compound  space group  case  functional  result  expt.
Zn2InPN4  Pmn21  -  HSE06  theoretical minimum direct band gap 2.85 eV; theoretical band gap including spin-orbit coupling 2.85 eV; density 6.00 g cm⁻³; E_hull (compound itself excluded from the hull) -4 meV per atom  -
gold(I) oxide in the cuprite structure  -  nonmagnetic calculation  r2SCAN+rVV10  theoretical minimum direct band gap 0.30 eV  -
tetragonal SrC2  I4/mmm  -  HSE06  theoretical minimum direct band gap 3.82 eV; density 3.24 g cm⁻³; E_hull (compound itself excluded from the hull) 20 meV per atom  density = 3.19 g/cm³ (pycnometry)
Y3Ag3ZrTe8  R-3m  -  HSE06  theoretical minimum direct band gap 1.16 eV; theoretical band gap including spin-orbit coupling 0.68 eV; theoretical min. direct gap (incl. SOC) 0.87 eV  -
Cd3InCr8AsSe3S12  Pm  -  HSE06  theoretical minimum direct band gap 1.35 eV  -
BaLa2Co3O9  Cm  -  HSE06  theoretical minimum direct band gap 0.35 eV  -
Rb2PdIBr3  Amm2  -  HSE06  theoretical minimum direct band gap 2.16 eV; theoretical band gap including spin-orbit coupling 2.01 eV; theoretical min. direct gap (incl. SOC) 2.07 eV  -
Pb2V2O5(SeO3)2  P-1  -  PBE0  theoretical minimum direct band gap 4.61 eV  -
RbMgH3  P63/mmc  -  HSE06  theoretical minimum direct band gap 4.47 eV  -
AgZrSi2O7  C2  -  HSE06  theoretical minimum direct band gap 2.18 eV  -
C6H12N2O7P2  P-1  -  HSE06  theoretical minimum direct band gap 5.65 eV; theoretical band gap including spin-orbit coupling 5.57 eV  -
Ca4Ti4O11  P1  -  HSE06  theoretical minimum direct band gap 0.91 eV  -
SrPdBN  P4/nmm  -  HSE06  theoretical minimum direct band gap 0.74 eV; theoretical band gap including spin-orbit coupling 0.23 eV; theoretical min. direct gap (incl. SOC) 0.73 eV  -
Sr2La2O5  Cmce  -  HSE06  theoretical minimum direct band gap 4.95 eV; theoretical band gap including spin-orbit coupling 4.91 eV  -
ZnPd3O7  P-1  -  HSE06  theoretical minimum direct band gap 2.46 eV  -
CCPS (CuCrP2S6)  P21/c  -  HSE06  theoretical minimum direct band gap 2.32 eV  -
K3TlCo2F9  P-3m1  -  HSE06  theoretical minimum direct band gap 1.31 eV; theoretical band gap including spin-orbit coupling 0.98 eV  -
Li2Ti4O9  P21/m  -  HSE06  theoretical minimum direct band gap 4.88 eV; density 3.42 g cm⁻³; E_hull (compound itself excluded from the hull) 26 meV per atom  -
InTaF8  Cmmm  -  HSE06  theoretical minimum direct band gap 6.30 eV; theoretical band gap including spin-orbit coupling 6.19 eV  -
Cu2ZnSiTe2S2  C2  -  r2SCAN  theoretical minimum direct band gap 1.11 eV; theoretical band gap including spin-orbit coupling 1.04 eV  -
rock-salt europium(II) telluride  -  -  HSE06  theoretical minimum direct band gap 1.25 eV  -
LiInF4  Pbcn  -  HSE06  theoretical minimum direct band gap 6.63 eV; theoretical band gap including spin-orbit coupling 6.63 eV  -
KNaTl2O2  Cm  -  r2SCAN  theoretical minimum direct band gap 2.01 eV; theoretical band gap including spin-orbit coupling 1.34 eV  -
CsFeF3  Cmmm  -  HSE06  theoretical minimum direct band gap 4.18 eV  -